Simulation summary

[r2SCAN+rVV10] AgBaSe3Y (0 1 1) surface (space group Cmcm), outermost layer Ag, subsurface Se: perpendicular relaxation of the outermost silver atoms away from the slab's central plane = -0.18 Å
[DFT-LDA] MgIrGa (space group I4mm): electronic DOS in a window of about ±0.2 eV centered on the Fermi energy = 0.403 states/eV per atom, mean magnitude of the group velocity on the Fermi surface = 3.502 10⁵ m/s
[vdW-DF] Cd4Mg2Se5Te (space group P3m1): effective mass of electrons = 0.10 mₑ
[r2SCAN meta-GGA] AsTa3Te3 (space group P6_3/m): g(EF) = 0.24 per eV per atom
[r2SCAN + SOC] SbPO2Cl6 (space group P21/c): r2SCAN band gap with spin-orbit coupling = 2.84 eV
[r2SCAN+rVV10] AuBa3Bi3 (space group Imm2): average volume of barium atoms by Bader partitioning = 31.1 Å³, average volume of gold atoms by Bader partitioning = 33.8 Å³, average volume of bismuth atoms by Bader partitioning = 46.2 Å³
[r2SCAN meta-GGA] CuGd2RbS4 (space group Cmcm): effective mass of electrons = 0.79 mₑ
[r2SCAN+rVV10] Ca6Mg2O (space group Fm-3m): net magnetization = 0.00 μB/atom
[r2SCAN + SOC] Co4Sn4Sr3 (space group I-43m): anisotropy constant K = -0.15 MJ/m³, magnetocrystalline anisotropy energy = -0.060 meV per magnetic atom, spin contribution to the magnetization = 0.15 T
[r2SCAN+rVV10] PbFCl-type barium hydride chloride: mass density = 4.21 g/cm³, decomposition energy (negative if stable) = -45 meV atom⁻¹, cohesive energy per atom = 3.87 eV/atom [expt.: density 4.08 g/cm³ (PbClF type, 298 K)]
[r2SCAN+rVV10] BeO2Zn (space group Pna2_1): volume = 9.0 A^3/atom
[r2SCAN meta-GGA] Hf2Hg (space group I4/mmm), (103) surface, ending in Hf2Hg over Hf2Hg: specific surface energy = 1.67 J m-2
[HSE06 hybrid DFT] 4H-SiC (space group P63mc), S on C's site next to vanadium (V, which isn't a vacancy) on Si's site: binding energy of the complex for S_C²⁺ + V_Si⁺ -> (S_C–V_Si)³⁺ (positive = bound) = 0.02 eV, binding energy of the complex for S_C²⁺ + V_Si⁰ -> (S_C–V_Si)²⁺ (positive = bound) = 0.89 eV, binding energy of the complex for S_C²⁺ + V_Si⁻ -> (S_C–V_Si)⁺ (positive = bound) = 1.90 eV, binding energy of the complex for S_C⁺ + V_Si⁻ -> (S_C–V_Si)⁰ (positive = bound) = 1.68 eV
[r2SCAN meta-GGA] AuCa2Cu2 (space group C2/m): optical absorption per unit volume of a small spherical particle in water between 400 and 700 nm = 29 μm²/μm³, optical absorption per unit volume of a small spherical particle in water between 700 and 1350 nm = 6.1 μm²/μm³
[r2SCAN+rVV10] a-AsTe (atomic ratio As:Te = 10:90) (remark: a learned potential made the glass; its conductivities tend to be high): 300 K min. thermal conductivity (Cahill-Pohl) = 0.22 W m⁻¹ K⁻¹, high-temperature amorphous limit of thermal conductivity (Cahill–Pohl) = 0.22 W m⁻¹ K⁻¹, P-wave velocity VP = 2.12 km s⁻¹, vT = 1.14 km s⁻¹
[r2SCAN meta-GGA] IrCu7 (space group Fm-3m): calculated VBM–CBM gap = 0.00 eV